Simulation summary

| compound | space group | case | method | remark | result |
|---|---|---|---|---|---|
| La₂Bi | I4/mmm, no. 139 | - | DFT-PBEsol | - | c33 109.3 GPa; c44 25.72 GPa; Hill-averaged Poisson ratio 0.262; longitudinal sound velocity vl (polycrystalline) 3.362 km s⁻¹; speed of sound (shear waves, polycrystal) 1.911 km s⁻¹; θD^el 197.8 K |
| strontium zirconium oxide | R3̄c, no. 167 | - | DFT (r2SCAN) | - | magnetic moment per atom 0.00 Bohr magnetons per atom |
| MgCd₂S₃ | P3̄m1, no. 164 | - | r2SCAN+rVV10 | - | bulk elastic modulus 84 GPa |
| Ba₂ZnF₆ | Fm3̄m, no. 225 | - | hybrid DFT (HSE06) | without LO-TO splitting | highest optical phonon frequency at Γ 473 cm^-1 |
| delta-GaSe | P63mc | sheet, 3 layers | PBE+D3(BJ) | - | energy of cleavage 0.30 J/m2 |
| half-Heusler LiAlSi | - | - | DFT-PBEsol | - | softest optical mode frequency at q = 0 (negative if unstable) 349.0 cm^-1 |
| TiNiIn₂ | Cmcm, no. 63 | - | DFT (r2SCAN) | - | mass per unit volume 7.79 g/cm^3; signed distance to the hull of all other phases (positive above) 163 meV atom⁻¹; cohesive energy Ec 3.68 eV atom⁻¹; DOS at the Fermi level 0.36 per eV per atom |
| ordered CsI₀.₅Cl₀.₅ | P4/mmm, no. 123 | - | hybrid DFT (HSE06) | - | computed bandgap energy 5.13 eV |